Simulation summary

At the LDA level, Sc2NiAl8 [P4/mmm] shows a conventional cell volume (11 atoms) of 174.1 Å³.

At the r²SCAN level, Co10B3Sb [Fm-3m] shows a conventional cell volume of 1140 Å³ and a number of formula units Z of 8.

At the PBEsol level, Fr3ScF6 [I4/m, no. 87] shows a conventional cell volume (Z = 2) of 451.6 Å³ and a volume per atom of 22.58 Å³.

According to rigid-ion Morse (force field), titanium dioxide [P3_221, no. 154] has a conventional cell volume of 172.7 Å³ and a number of atoms in the cell of 9.

At the r²SCAN level, MgZnSi2O6 [C2/c, no. 15] shows a conventional cell volume of 434.8 Å³, a number of formula units Z of 4 and a volume per atom of 10.87 Å³.

According to r2SCAN+rVV10, strontium triarsenide [C2/m, no. 12] has a conventional cell volume (16 atoms) of 399.8 Å³.

According to r²SCAN, fcc palladium has a conventional cell volume of 59.69 Å³ and a number of atoms in the cell of 4.

At the GFN1-xTB (tight binding) level, Ga3PAs2 [P3m1, no. 156] shows a conventional cell volume of 281.9 Å³ and a number of formula units Z of 2.

At the PBEsol level, Zn2HgS3 [Cmc21] shows a conventional cell volume (Z = 4) of 504.2 Å³.

At the r²SCAN level, Mg2PtZn3 [R-3m] shows a conventional cell volume (hexagonal axes, Z = 3) of 286.0 Å³ and a volume per atom of 15.89 Å³.

According to r²SCAN, MgIn2SnO6 [R3, no. 146] has a conventional cell volume (hexagonal axes, Z = 3) of 359.6 Å³ and a volume per atom of 11.99 Å³.

At the rSCAN level, Mg2GeS4 [Fd-3m, no. 227] shows a conventional cell volume (Z = 8) of 1088 Å³.